{"compound": "trigonal NiCoAsO6", "space_group": "P-31c, no. 163", "method": "r2SCAN+U", "energy above the hull (EAH) [meV/atom]": 129, "DOS at the Fermi level [per eV per atom]": 0.38, "unrenormalised electronic heat capacity coefficient [mJ/(mol K²)]": 8.10, "ρ_calc [g/cc]": 5.65}
{"compound": "V3Ru4Ge", "space_group": "R-3m", "method": "r²SCAN", "energy above the hull (EAH) [meV/atom]": 2, "cohesive energy (E_coh) [eV atom⁻¹]": 5.76, "DOS at the Fermi level [per eV per atom]": 0.74, "unrenormalised electronic heat capacity coefficient [mJ/(mol K²)]": 14.00, "ρ_calc [g/cc]": 9.79}
{"compound": "orthorhombic Mg3Ir2In", "space_group": "Cmmm, no. 65", "method": "r²SCAN", "energy above the hull (EAH) [meV/atom]": 101, "cohesive energy (E_coh) [eV atom⁻¹]": 3.92, "DOS at the Fermi level [per eV per atom]": 0.28, "unrenormalised electronic heat capacity coefficient [mJ/(mol K²)]": 3.90, "ρ_calc [g/cc]": 9.59, "ΔH_f (incl. SOC) [eV atom⁻¹]": -0.273}
{"compound": "NbIr8", "space_group": "I4/mmm", "method": "r²SCAN", "energy above the hull (EAH) [meV/atom]": 53, "cohesive energy (E_coh) [eV atom⁻¹]": 7.30, "DOS at the Fermi level [per eV per atom]": 0.76, "unrenormalised electronic heat capacity coefficient [mJ/(mol K²)]": 16.02, "ρ_calc [g/cc]": 20.73, "ΔH_f (incl. SOC) [eV atom⁻¹]": -0.253}
{"compound": "Mn2TaSe4", "space_group": "P-1", "method": "r²SCAN", "energy above the hull (EAH) [meV/atom]": 110, "cohesive energy (E_coh) [eV atom⁻¹]": 4.33, "DOS at the Fermi level [per eV per atom]": 0.06, "unrenormalised electronic heat capacity coefficient [mJ/(mol K²)]": 0.98, "ρ_calc [g/cc]": 6.79, "ΔH_f (incl. SOC) [eV atom⁻¹]": -0.828}
{"compound": "monoclinic La3Ni3Si", "space_group": "C2/m, no. 12", "method": "r²SCAN", "energy above the hull (EAH) [meV/atom]": 44, "cohesive energy (E_coh) [eV atom⁻¹]": 4.79, "DOS at the Fermi level [per eV per atom]": 0.79, "unrenormalised electronic heat capacity coefficient [mJ/(mol K²)]": 13.02, "ρ_calc [g/cc]": 6.70}
{"compound": "tetragonal La2Ni3PdSb4", "space_group": "P-4m2, no. 115", "method": "r²SCAN", "energy above the hull (EAH) [meV/atom]": 11, "cohesive energy (E_coh) [eV atom⁻¹]": 4.41, "DOS at the Fermi level [per eV per atom]": 0.39, "unrenormalised electronic heat capacity coefficient [mJ/(mol K²)]": 9.1, "ρ_calc [g/cc]": 8.33, "ΔH_f (incl. SOC) [eV atom⁻¹]": -0.796}
{"compound": "orthorhombic Sc2MgZn8", "space_group": "Immm, no. 71", "method": "r²SCAN", "energy above the hull (EAH) [meV/atom]": 102, "cohesive energy (E_coh) [eV atom⁻¹]": 2.16, "DOS at the Fermi level [per eV per atom]": 0.37, "unrenormalised electronic heat capacity coefficient [mJ/(mol K²)]": 9.6, "ρ_calc [g/cc]": 5.80}
{"compound": "orthorhombic Zr6AgZn5", "space_group": "Immm, no. 71", "method": "r²SCAN", "energy above the hull (EAH) [meV/atom]": 40, "cohesive energy (E_coh) [eV atom⁻¹]": 3.95, "DOS at the Fermi level [per eV per atom]": 0.58, "unrenormalised electronic heat capacity coefficient [mJ/(mol K²)]": 16.3, "ρ_calc [g/cc]": 7.27}
{"compound": "tetragonal LaCeGe4", "space_group": "I-4m2, no. 119", "method": "r²SCAN", "energy above the hull (EAH) [meV/atom]": 26, "cohesive energy (E_coh) [eV atom⁻¹]": 4.61, "DOS at the Fermi level [per eV per atom]": 0.44, "unrenormalised electronic heat capacity coefficient [mJ/(mol K²)]": 6.24, "ρ_calc [g/cc]": 6.66}
{"compound": "MgPd5Au6", "space_group": "Cmmm", "method": "r²SCAN", "energy above the hull (EAH) [meV/atom]": 3, "cohesive energy (E_coh) [eV atom⁻¹]": 3.82, "DOS at the Fermi level [per eV per atom]": 0.36, "unrenormalised electronic heat capacity coefficient [mJ/(mol K²)]": 10.2, "ρ_calc [g/cc]": 14.81, "ΔH_f (incl. SOC) [eV atom⁻¹]": -0.265}
{"compound": "Y6Au2S", "space_group": "P21/c", "method": "r²SCAN", "energy above the hull (EAH) [meV/atom]": 27, "cohesive energy (E_coh) [eV atom⁻¹]": 4.79, "DOS at the Fermi level [per eV per atom]": 0.77, "unrenormalised electronic heat capacity coefficient [mJ/(mol K²)]": 16.29, "ρ_calc [g/cc]": 6.50, "ΔH_f (incl. SOC) [eV atom⁻¹]": -0.980}
{"compound": "tetragonal Fe2IrCu", "space_group": "P4/mmm, no. 123", "method": "r²SCAN", "energy above the hull (EAH) [meV/atom]": 128, "cohesive energy (E_coh) [eV atom⁻¹]": 5.09, "DOS at the Fermi level [per eV per atom]": 0.59, "unrenormalised electronic heat capacity coefficient [mJ/(mol K²)]": 5.56, "ρ_calc [g/cc]": 11.85, "ΔH_f (incl. SOC) [eV atom⁻¹]": -0.003}
{"compound": "tetragonal Cu2HgMnS4", "space_group": "I-42m, no. 121", "method": "r²SCAN", "energy above the hull (EAH) [meV/atom]": 33, "cohesive energy (E_coh) [eV atom⁻¹]": 3.37, "DOS at the Fermi level [per eV per atom]": 0.35, "unrenormalised electronic heat capacity coefficient [mJ/(mol K²)]": 6.64, "ρ_calc [g/cc]": 5.35, "ΔH_f (incl. SOC) [eV atom⁻¹]": -0.460}
{"compound": "rhombohedral Ba6Sr8Ni", "space_group": "R-3, no. 148", "method": "r²SCAN", "energy above the hull (EAH) [meV/atom]": 17, "cohesive energy (E_coh) [eV atom⁻¹]": 2.08, "DOS at the Fermi level [per eV per atom]": 0.94, "unrenormalised electronic heat capacity coefficient [mJ/(mol K²)]": 33.1, "ρ_calc [g/cc]": 3.07}
{"compound": "orthorhombic ScMoFe", "space_group": "Imma, no. 74", "method": "r²SCAN", "energy above the hull (EAH) [meV/atom]": 81, "cohesive energy (E_coh) [eV atom⁻¹]": 4.78, "DOS at the Fermi level [per eV per atom]": 0.87, "unrenormalised electronic heat capacity coefficient [mJ/(mol K²)]": 6.15, "ρ_calc [g/cc]": 6.62}
{"compound": "orthorhombic TiMoB2", "space_group": "Amm2, no. 38", "method": "r²SCAN", "energy above the hull (EAH) [meV/atom]": 0.0, "cohesive energy (E_coh) [eV atom⁻¹]": 6.54, "DOS at the Fermi level [per eV per atom]": 0.17, "unrenormalised electronic heat capacity coefficient [mJ/(mol K²)]": 1.60, "ρ_calc [g/cc]": 6.70}
{"compound": "tetragonal TaRu2Zn", "space_group": "P4/mmm, no. 123", "method": "r²SCAN", "energy above the hull (EAH) [meV/atom]": 0.0, "cohesive energy (E_coh) [eV atom⁻¹]": 5.91, "DOS at the Fermi level [per eV per atom]": 0.50, "unrenormalised electronic heat capacity coefficient [mJ/(mol K²)]": 4.68, "ρ_calc [g/cc]": 12.83, "ΔH_f (incl. SOC) [eV atom⁻¹]": -0.412}
{"compound": "tetragonal Zr5TiPd4", "space_group": "P4/mmm, no. 123", "method": "r²SCAN", "energy above the hull (EAH) [meV/atom]": 85, "cohesive energy (E_coh) [eV atom⁻¹]": 5.43, "DOS at the Fermi level [per eV per atom]": 0.86, "unrenormalised electronic heat capacity coefficient [mJ/(mol K²)]": 20.2, "ρ_calc [g/cc]": 8.18}
{"compound": "orthorhombic LaMg3In2", "space_group": "Immm, no. 71", "method": "r²SCAN", "energy above the hull (EAH) [meV/atom]": 42, "cohesive energy (E_coh) [eV atom⁻¹]": 2.65, "DOS at the Fermi level [per eV per atom]": 0.22, "unrenormalised electronic heat capacity coefficient [mJ/(mol K²)]": 3.12, "ρ_calc [g/cc]": 4.64}
{"compound": "monoclinic Ba4PdSBr2", "space_group": "P2/m, no. 10", "method": "r2SCAN+rVV10", "energy above the hull (EAH) [meV/atom]": 38, "cohesive energy (E_coh) [eV atom⁻¹]": 4.12, "DOS at the Fermi level [per eV per atom]": 0.53, "unrenormalised electronic heat capacity coefficient [mJ/(mol K²)]": 10.00, "ρ_calc [g/cc]": 4.94}
{"compound": "ScNi2Al5", "space_group": "Immm", "method": "r²SCAN", "energy above the hull (EAH) [meV/atom]": 92, "cohesive energy (E_coh) [eV atom⁻¹]": 4.42, "DOS at the Fermi level [per eV per atom]": 0.29, "unrenormalised electronic heat capacity coefficient [mJ/(mol K²)]": 5.52, "ρ_calc [g/cc]": 3.98}
{"compound": "hexagonal Sc5Zr", "space_group": "P-62m, no. 189", "method": "r²SCAN", "energy above the hull (EAH) [meV/atom]": 20, "cohesive energy (E_coh) [eV atom⁻¹]": 4.29, "DOS at the Fermi level [per eV per atom]": 1.02, "unrenormalised electronic heat capacity coefficient [mJ/(mol K²)]": 14.46, "ρ_calc [g/cc]": 3.57}
{"compound": "ErAl", "space_group": "Pbcm", "method": "r²SCAN", "energy above the hull (EAH) [meV/atom]": 0.0, "DOS at the Fermi level [per eV per atom]": 0.60, "unrenormalised electronic heat capacity coefficient [mJ/(mol K²)]": 2.84, "ρ_calc [g/cc]": 7.13, "expt.": "density = 7.082 g/cm³ (X-ray density)"}